DFT results

CdIn2GeSbAs3 (Cm, monoclinic); HSE; energy of mixing ΔE_mix (reference states: CdIn2GeAs4 and CdIn2GeSb4, both in space group I-42m) 14.49 meV/atom